## YNiGe$_{3}$ (space group Cmmm)
DFT (r2SCAN) results
free-carrier plasma energy without interband screening: 4.15 eV
smallest eigenvalue of the unscreened plasma frequency tensor: 2.50 eV
lowest plasmon excitation energy: 16.58 eV
solar-weighted absorptance of an optically thick sample: 44 %
luminous transmittance of a 10 nm thick film: 22 %
hyperbolic bandwidth: 0.00 eV

## amorphous O$_{0.6}$Sc$_{0.4}$
r2SCAN+rVV10 results
remark: a learned potential made the glass; this method failed its lab check; its conductivities tend to be low
harmonic (Allen-Feldman) thermal conductivity at 100 K: 0.588 W/mK
harmonic (Allen-Feldman) thermal conductivity at 150 K: 0.883 W/mK
harmonic (Allen-Feldman) thermal conductivity at 200 K: 1.09 W/mK
harmonic (Allen-Feldman) thermal conductivity at 250 K: 1.23 W/mK
harmonic (Allen-Feldman) thermal conductivity at 400 K: 1.43 W/mK
harmonic (Allen-Feldman) thermal conductivity at 500 K: 1.49 W/mK

## Cs$_{4}$Cd$_{5}$PdS$_{8}$ (space group C2), start: HSE06
derived from G0W0@HSE06 results
G0W0 correction to the HSE06 band gap: 0.77 eV

## Y$_{2}$GaSnGe (space group Pmmn)
DFT (r2SCAN) results
avg. Bader vol. (Y): 17.2 Å³
avg. Bader vol. (Ga): 24.5 Å³
avg. Bader vol. (Sn): 29.4 Å³
avg. Bader vol. (Ge): 27.9 Å³

## AuSiTe (space group C2/m)
r2SCAN+rVV10 results
avg. Bader vol. (Au): 25.6 Å³
avg. Bader vol. (Si): 14.3 Å³
avg. Bader vol. (Te): 32.5 Å³

## Mg$_{2}$ZnO$_{3}$ (space group I4/mmm), -0.8% uniaxial strain along [001]
DFT (r2SCAN) results
a-axis lattice constant: 2.996 Å
lattice parameter c: 12.56 Å
density: 4.772 g/cc
avg. NN distance r$_{NN}$: 2.087 Å
minimum first-shell coordination distance d$_{min}$ of O: 2.081 Å
d$_{max}$ from O to its first coordination shell: 2.119 Å

## ZrSb (space group P6$_{3}$/mmc)
r2SCAN+rVV10 results
reflectivity (450 nm): 43 %
reflectivity (550 nm): 45 %
reflectivity (633 nm): 41 %
reflectivity (650 nm): 41 %

## Tl$_{3}$Re$_{2}$OBr$_{10}$ (space group I4/mmm)
hybrid DFT (HSE06) results
theoretical minimum vertical gap between the valence and conduction bands: 1.12 eV

## SrCd$_{2}$Ga$_{2}$(101) surface (space group I4/mmm)
DFT (r2SCAN) results
workfunction: 3.15 eV

## Ba$_{4}$CaTe$_{5}$ (space group R$\bar{3}$m)
hybrid DFT (HSE06) results
theoretical lowest direct bandgap: 2.804 eV

## Er$_{3}$CoSi$_{3}$ (space group C2/m)
DFT (r2SCAN) results
net moment of the non-4f electrons: 0.00 μB per formula unit

## BaZrN$_{2}$ (space group I$\bar{4}$2d)
PET-OMat-S (machine-learned potential) results
Hill shear modulus: 32.03 GPa
Young's modulus (Voigt–Reuss–Hill average): 84.70 GPa
ΔE (vs. P4/nmm phase): 77.31 meV atom⁻¹
ν$_{VRH}$: 0.322
longitudinal sound speed in the polycrystalline material: 4.802 km/s
polycrystalline shear wave velocity: 2.459 km/s

## InSb-IV (space group Cmcm), substitutional W impurity at the In site (site 1 of 2), 1 in 12
hybrid DFT (HSE06) results
remark: doubtful: the cells may differ in a second way, such as a distortion that only some of them made, so their differences needn't come from the stated change
density of states within about 0.4 eV of the Fermi energy: 0.365 states/eV per atom

## Bi$_{2}$O$_{2}$Te (space group I4/mmm)
hybrid DFT (HSE06) results
electronic contribution to the dielectric constant: 12.6
refr. index: 3.54
birefringence Δn: 0.540
reflectance in the transparent region below the gap: 0.314
electronic polarizability: 19.3 Å³ per formula unit

## Fe2P-type Ni$_{2}$P
MACE-MPA-0 (a learned potential that was trained on PBE), at its own relaxed structure and not DFT's results
ΔE$_{f}$: -0.49 eV/atom
expt.: formation enthalpy = -44 kcal/mol (298 K)

## Cu$_{2}$MnCr$_{3}$S$_{8}$ (space group Pmna)
DFT (r2SCAN) results
volume scaling exponent of the magnetic moment: 0.71
bulk modulus (K): 96.0 GPa

## rock-salt CsF (space group Fm-3m)
DFT (r2SCAN) results
a-axis lattice constant: 6.014 Å
density: 4.638 g/cc
avg. NN distance r$_{NN}$: 3.007 Å
minimum first-shell coordination distance d$_{min}$ of F: 3.007 Å
d$_{max}$ from F to its first coordination shell: 3.007 Å
expt.: a = 6.01 Å (cF8), density = 4.64 g/cm³ (single crystal)

## LaScTe3 (space group Pnma)
r2SCAN+rVV10 results
shortest Sc–Te bond length: 2.83 Å
shortest La–Te bond length: 3.32 Å

## Ti2MoIr (space group Fm-3m)
DFT (r2SCAN) results
Re(ε) at 633 nm: 8.1
ε″(633 nm): 40

## V$_{2}$MoCu (space group P4/nmm)
MACE-MPA-0 (machine-learned potential) results
remark: without LO-TO splitting
highest phonon wavenumber at q = 0 (without LO–TO splitting): 264 cm⁻¹

## Re$_{8}$B (space group P$\bar{3}$m1), no spin
DFT (r2SCAN) results
theoretical band gap: 0.00 eV

## Ba3BPS7 (space group Pnma)
r2SCAN+rVV10 results
valence-band separation E$_{v1}$ − E$_{v2}$: 0.00 eV

## C$_{9}$H$_{14}$CdKN$_{3}$O$_{10}$ (space group P$\bar{1}$)
r2SCAN+rVV10 results
C$_{24}$: 6.3 GPa
C$_{25}$: 5.8 GPa
C$_{26}$: 16.0 GPa
C$_{34}$: 11.8 GPa
C$_{35}$: 7.5 GPa
C$_{36}$: 9.8 GPa

## RbCd(CO$_{3}$)F (space group P$\bar{6}$m2)
DFT (r2SCAN) results
valence-band separation E$_{v1}$ − E$_{v2}$: 1.17 eV

## Ti$_{6}$NbMo$_{2}$ (space group P$\bar{3}$m1)
DFT (r2SCAN) results
magnetization M: 0.21 Bohr magnetons per atom

## Pnma LaCrO3(100) on R3c ZnSnO3(11-20)
r2SCAN+rVV10 with HSE06 band edges results
valence-band offset (LaCrO$_{3}$ minus ZnSnO$_{3}$): 0.74 eV
conduction-band offset (LaCrO$_{3}$ minus ZnSnO$_{3}$): 2.00 eV

## In$_{3}$GaAl$_{2}$P$_{6}$ (space group P$\bar{4}$m2)
DFT (PBEsol) results
lowest zone-center optical phonon frequency (negative if imaginary): 53.41 cm⁻¹
mean clamped-ion dielectric constant: 10.01
isotropic average of the lattice thermal conductivity tensor at 300 K: 31.76 W/mK
in-plane (⊥ c) lattice thermal conductivity at 300 K: 36.30 W/mK
c-axis lattice thermal conductivity at 300 K: 22.69 W/mK
orientation-averaged phonon thermal conductivity at 300 K for isotopically pure material: 32.00 W/mK

## Be$_{2}$SnGeAs$_{4}$ (space group I$\bar{4}$)
DFT (r2SCAN) results
remark: signs depend on the cell's orientation
Pockels coefficient r$_{63}$: -1.45 pm/V
Pockels coefficient r$_{41}$: -1.09 pm/V
Pockels coefficient r$_{51}$: 0.29 pm/V
Pockels coefficient r$_{13}$: 0.21 pm/V

## C$_{10}$H$_{8}$N$_{2}$S (space group P$\bar{1}$), at 4.5 GPa
MACE-MPA-0+D3(BJ) (machine-learned potential) results
remark: doubtful: it relaxed to a cell whose proportions differ from the given one's by over 8%
lowest zone-center optical phonon frequency (negative if imaginary): 76.56 cm⁻¹

## I4/mmm BaO2(110) on Pmn21 AgCd2GaS4(110)
r2SCAN+rVV10 with HSE06 band edges results
valence-band offset (BaO$_{2}$ minus AgCd$_{2}$GaS$_{4}$): 0.00469 eV
conduction-band offset (BaO$_{2}$ minus AgCd$_{2}$GaS$_{4}$): 1.64 eV

## SiH$_{4}$Se (space group Amm2)
r2SCAN+rVV10 results
average volume per atom: 15.8 Å³ per atom

## SnNbS$_{2}$ (space group P6$_{3}$/mmc), neutral Sn-site vacancy, Sn-rich
DFT (r2SCAN) results
formation energy E$_{f}$: 0.57 eV